{"compound": "AgCuBaO2", "space_group": "C2/c, monoclinic", "method": "PBEsol+D3(BJ)", "unit-cell volume [Å³]": 328.4, "number of formula units Z": 4}
{"compound": "Bi2AgNaO6", "space_group": "R3, rhombohedral", "method": "PW91", "unit-cell volume (hexagonal axes) [Å³]": 462.4, "number of formula units Z": 3}
{"compound": "BeTl3Cl5", "space_group": "I4/mcm, tetragonal", "method": "r2SCAN+rVV10", "unit-cell volume (Z = 4) [Å³]": 941.4}
{"compound": "Ga6Ni4Ca", "space_group": "P-6m2, hexagonal", "method": "DFT-r2SCAN", "unit-cell volume [Å³]": 161.3, "number of atoms in the cell": 11}
{"compound": "CuPt4Ni3", "space_group": "P4/mmm, tetragonal", "method": "DFT-HSE06", "remark": "doubtful", "unit-cell volume (Z = 1) [Å³]": 108.7}
{"compound": "WB2", "space_group": "Cmmm", "method": "HISS", "unit-cell volume (Z = 2) [Å³]": 51.46}
{"compound": "ordered MgS0.2Se0.8", "space_group": "Immm, orthorhombic", "method": "PET-OMat-S (machine-learned potential)", "unit-cell volume [Å³]": 405.6, "number of atoms in the cell": 20}
{"compound": "Ra2ZnTeO6", "space_group": "Fm-3m", "method": "DFT-r2SCAN", "unit-cell volume [Å³]": 567.5, "number of formula units Z": 4}
{"compound": "ZnCdPt2", "space_group": "P4/mmm, tetragonal", "method": "DFT-r2SCAN", "unit-cell volume [Å³]": 62.20, "number of formula units Z": 1, "volume per atom [Å³]": 15.55}
{"compound": "CsCu2ScBr6", "space_group": "P-1", "method": "r2SCAN+rVV10", "unit-cell volume [Å³]": 301.3, "number of atoms in the cell": 10}
{"compound": "Fe5Sn", "space_group": "P4/mmm", "method": "DFT-HSE06", "unit-cell volume [Å³]": 85.43, "number of atoms in the cell": 6, "volume per atom [Å³]": 14.24}
{"compound": "BiBaK", "space_group": "F-43m, cubic", "method": "DFT-PBEsol", "unit-cell volume (Z = 4) [Å³]": 564.0}
{"compound": "In2PN", "space_group": "P3m1", "method": "AM05", "unit-cell volume [Å³]": 82.57, "number of atoms in the cell": 4}
{"compound": "Al2Tl2AuCo", "space_group": "R-3m, rhombohedral", "method": "DFT-r2SCAN", "unit-cell volume (hexagonal axes, Z = 3) [Å³]": 377.5}
{"compound": "Lu2Se3", "space_group": "C2/c", "method": "r2SCAN-L", "unit-cell volume [Å³]": 539.3, "number of formula units Z": 4, "volume per atom [Å³]": 26.97}
{"compound": "ordered Hf0.5Ti0.5O2", "space_group": "I-4m2, tetragonal", "method": "MACE-MPA-0 (machine-learned potential)", "unit-cell volume (12 atoms) [Å³]": 156.2}
{"compound": "AgMo6Se8", "space_group": "R-3, rhombohedral", "method": "DFT-PBEsol", "unit-cell volume (hexagonal axes, 45 atoms) [Å³]": 886.2}
{"compound": "Sr3GeN3", "space_group": "R-3, rhombohedral", "method": "DFT-r2SCAN", "unit-cell volume (hexagonal axes) [Å³]": 795.1, "number of formula units Z": 6}
{"compound": "Ga2Al3InTe3Se3", "space_group": "Cm, monoclinic", "method": "rev-vdW-DF2", "unit-cell volume (Z = 2) [Å³]": 699.2}
{"compound": "L10 MnGa", "space_group": "P4/mmm", "method": "DFT-PBEsol", "remark": "not the ground state", "unit-cell volume (2 atoms) [Å³]": 25.49}
{"compound": "V4Ba3O13", "space_group": "C2/c, monoclinic", "method": "revPBE+D3", "unit-cell volume [Å³]": 1363, "number of atoms in the cell": 80, "volume per atom [Å³]": 17.04}
{"compound": "CdSr4O5", "space_group": "C2/m", "method": "DFT-r2SCAN", "unit-cell volume (Z = 2) [Å³]": 327.4}
{"compound": "NiCoPd2Ca2P4", "space_group": "C222, orthorhombic", "method": "optB88-vdW", "unit-cell volume [Å³]": 318.5, "number of formula units Z": 2}
{"compound": "Hg2MgCdSTe3", "space_group": "Aem2, orthorhombic", "method": "DFT-PBE", "unit-cell volume (32 atoms) [Å³]": 1064}